{"formula": "ordered Ge₀.₅Si₀.₅SSe", "sg": "C2, #5", "xc": "DFT (LDA)", "formation energy [eV/atom]": -0.43}
{"formula": "Hf₆MnGe₂", "sg": "P6̄2m, #189", "xc": "r2SCAN+SOC", "manganese orbital moment m_orb for S ∥ a [μB]": -0.045}
{"formula": "C13H21Cl2Ir", "sg": "P-1", "xc": "r2SCAN+rVV10", "occupation n_5d per Ir atom": 7.3, "occupied Ir 5d band centre relative to the VBM [eV]": -1.94, "occupation n_2p per C atom": 3.2, "occupation n_1s per H atom": 0.6, "occupied H 1s band centre relative to the VBM [eV]": -4.96, "occupation n_3p per Cl atom": 5.5}
{"formula": "Sr₂Cu₂HfS₅(3 1 1̄) surface", "sg": "C2/m, #12", "case": "terminated by Cu over SrS, from the bulk band edges", "xc": "DFT-r2SCAN", "surface ionization potential (IP) [eV]": 3.91}
{"formula": "brannerite-type magnesium metavanadate", "sg": "C2/m, #12", "case": "hydrogen interstitial defect", "xc": "DFT-HSE06", "ε(+/0) − Ev [eV]": 2.31, "Ec − ε(+/0) [eV]": 1.85}
{"formula": "HgSnSe", "sg": "Cmme, #67", "case": "biaxially strained by -1% in the (001) plane", "xc": "r2SCAN+rVV10", "lowest zone-center optical phonon frequency (negative if imaginary) [cm^-1]": -35.23}
{"formula": "Sr₄FePtO₈", "sg": "Cmmm, #65", "xc": "DFT-HSE06", "calculated band gap [eV]": 0.00}
{"formula": "Ta₅CuS", "sg": "F4̄3m, #216", "xc": "DFT-r2SCAN", "optical dielectric constant (real part, 633 nm)": 5.4, "imaginary part of the relative permittivity at 633 nm": 23}
{"formula": "Hf2Ge", "sg": "I4/mcm", "xc": "DFT-r2SCAN", "width of the photon-energy interval showing hyperbolic behaviour [eV]": 0.00, "C* value in CIELAB colour space": 1, "CIE 1976 lightness (L*)": 73, "CIELAB a*": 1, "b*": 1, "smallest principal plasma frequency ħω_p [eV]": 2.88}
{"formula": "SrIrO₃", "sg": "Cmcm, #63", "xc": "DFT-PBEsol", "remark": "doubtful", "cell volume per atom [A^3/atom]": 12.1}
{"formula": "Hf₃Ni₄Sb₄", "sg": "I4̄2m, #121", "xc": "DFT-r2SCAN", "static εr": 21.0}
{"formula": "Ba2MnHfO6", "sg": "Fm-3m", "xc": "r2SCAN+SOC", "magnetocrystalline anisotropy K [MJ/m³]": -0.029, "magnetocrystalline energy [meV per magnetic atom]": -0.023}
{"formula": "FeSiP₃O₁₁", "sg": "R3̄c, #167", "xc": "r2SCAN+U", "compression modulus [GPa]": 53}
{"formula": "C₆H₆AgClN₄O₄", "sg": "P1̄, #2", "case": "electrons", "xc": "r2SCAN+SOC", "Seebeck coefficient (1e+18 cm⁻³ doping, 900 K) [μV K⁻¹]": -760, "Seebeck coefficient (1e+19 cm⁻³ doping, 900 K) [μV K⁻¹]": -562, "Seebeck coefficient (1e+20 cm⁻³ doping, 900 K) [μV K⁻¹]": -363, "Seebeck coefficient (1e+21 cm⁻³ doping, 900 K) [μV K⁻¹]": -160}
{"formula": "Ba2Pa2O7", "sg": "Imma", "xc": "DFT-r2SCAN", "occupation n_2p per O atom": 4.8, "occupied O 2p band centre relative to the VBM [eV]": -1.87}
{"formula": "Pb₂PdBr₆", "sg": "P2₁/c, #14", "xc": "r2SCAN+rVV10", "remark": "without LO-TO splitting", "top zone-centre optical mode [cm^-1]": 247}
{"formula": "calcium selenite", "sg": "R3̄, #148", "case": "temperature: 300", "xc": "Boltzmann equation in the hybrid HSE06", "HSE06-BTE ⟨κl⟩ at 300 K [W m-1 K-1]": 2.35, "lattice thermal conductivity along the least conductive direction at 300 K (BTE, HSE06) [W m-1 K-1]": 2.21, "κL anisotropy (max/min) at 300 K from the HSE06 phonon BTE": 1.20, "phonon ⟨Γ/ω⟩ at 300 K (HSE06, BTE) [%]": 2.96, "coherence (tunnelling) conductivity normalised to total κL at 300 K (HSE06 + BTE) [%]": 19.85}
{"formula": "C4H8Br4O2Sn", "sg": "Pbcn", "xc": "DFT-HSE06", "calculated smallest direct gap [eV]": 3.25, "calculated electronic band gap Eg with SOC included [eV]": 3.16, "calculated direct band gap with SOC [eV]": 3.19}
{"formula": "Rb₃ScTa₂O₈", "sg": "P3̄m1, #164", "xc": "DFT-r2SCAN", "m* of holes parallel to the (001) plane [m_e]": 3.4, "effective mass of holes in the c direction [m_e]": 3.1}
{"formula": "YFeF₅", "sg": "C2/c, #15", "xc": "r2SCAN+U", "elastic modulus c44 [GPa]": 34.4, "elastic modulus c55 [GPa]": 62.9, "elastic modulus c66 [GPa]": 18.3, "elastic modulus c15 [GPa]": 68.8, "elastic modulus c25 [GPa]": -20.4, "elastic modulus c35 [GPa]": -18.4}
{"formula": "SrZrO3", "sg": "Pnma", "xc": "DFT-HSE06", "calculated largest energy gap near the Fermi level [eV]": 5.334, "calculated energy separation between the highest filled and lowest empty states [eV]": 5.334}
{"formula": "zinc(II) oxide", "case": "magnesium substitutional on zinc complexed with a nitrogen substitutional on oxygen", "xc": "DFT-HSE06", "remark": "the host may rearrange around Mg_Zn–N_O(+3)", "metastable ε(3+/2+) − Ev [eV]": 0.74, "metastable Ec − ε(3+/2+) [eV]": 1.79}
{"formula": "TiV₇", "sg": "R3̄m, #166", "xc": "DFT-r2SCAN", "shear modulus of elasticity [GPa]": 37.8, "modulus of elasticity in tension [GPa]": 103, "Poisson's ratio": 0.36, "calculated density [g/cc]": 5.96, "modulus of hydrostatic compression [GPa]": 123, "universal anisotropy": 0.42}
{"formula": "solid hydrogen peroxide (HO)", "case": "under 6 GPa pressure", "xc": "r2SCAN+D3(BJ)", "remark": "without LO-TO splitting", "top zone-centre optical mode [cm^-1]": 3256}
{"formula": "BiInS₃", "sg": "Pnma, #62", "case": "antisite bismuth on the indium sublattice", "xc": "DFT-HSE06", "remark": "further charges may be stable", "ε(2+/+) − Ev [eV]": 0.29, "Ec − ε(2+/+) [eV]": 1.89, "ε(+/0) − Ev [eV]": 0.54, "Ec − ε(+/0) [eV]": 1.64}
{"formula": "ordered SnPtS₃.₅Te₀.₅", "sg": "Cm, #8", "case": "neutral antisite tellurium on the tin sublattice (next to 5 S and 1 Te), vs. pure elements, 24 atoms/cell", "xc": "DFT-HSE06", "remark": "doubtful: it includes the strain energy of another functional's geometry", "formation energy E_f [eV]": 2.09}
{"formula": "RbRhSeS", "sg": "R3m, #160", "xc": "r2SCAN shifted to the HSE06 gap", "calculated E_onset − Eg [eV]": 0.16, "threshold energy for direct absorption of 10 per micrometer [eV]": 2.41, "absorption coefficient at 589 nm from direct transitions [per μm]": 0.00, "ideal solar cell efficiency for a 0.5 μm thick absorber with direct absorption only [%]": 17.8}
{"formula": "silver(I) fluoride(101̄0) surface", "sg": "P6₃/mmc, #194", "case": "10.6 Å slab", "xc": "HSE12", "remark": "doubtful", "calculated band gap [eV]": 1.69, "observed": "bulk AgF (rocksalt, Fm-3m): band gap 2.8 eV (indirect)"}
{"formula": "β-erbium disilicate(1 1 0) surface", "case": "terminated by 2 O over Er, from the bulk band edges", "xc": "DFT-r2SCAN", "remark": "4f levels left out", "conduction band minimum below the vacuum level [eV]": 1.86}
{"formula": "Y₅Si₃C", "sg": "P6₃/mcm, #193", "xc": "DFT-r2SCAN", "optical absorption per unit volume of a small spherical particle in water between 400 and 700 nm [μm²/μm³]": 16, "optical absorption per unit volume of a small spherical particle in water between 700 and 1350 nm [μm²/μm³]": 6.6}
{"formula": "Ba₂InNpS₆", "sg": "P2₁/c, #14", "xc": "r2SCAN+rVV10", "VBM offset between the two spin channels [eV]": 0.54, "fully spin-polarised energy range at the bottom of the conduction band [eV]": 1.11}
{"formula": "Ta₄NbRu", "sg": "P4/mmm, #123", "xc": "DFT-r2SCAN", "cell volume per atom [A^3/atom]": 17.2}